First-principles data

Zr8YN9 [No. 139] was studied in DFT (r2SCAN), where its total magnetic moment per formula unit equals 0.00 μB. GaMgLa [No. 189] was studied in r2SCAN+rVV10, where its total magnetic moment per formula unit equals 0.00 μB. CdSb-type ZnSb was studied in r2SCANh, where its total magnetic moment per formula unit equals 0.00 μB. Within DFT (r2SCAN), Al2CeGe2 [No. 164] (remark: other calculations of this phase find no net moment) is found to have a total magnetic moment per formula unit of 1.3 μB.